| compound | space group | functional | remark | energy of mixing from AgBr and KBr in the Fm-3m structure [meV/atom] |
|---|---|---|---|---|
| Ag₃KBr₄ | Pm-3m, #221 | GGA-PBEsol | doubtful: the cell and its end members may not have kept one structure | 80.00 |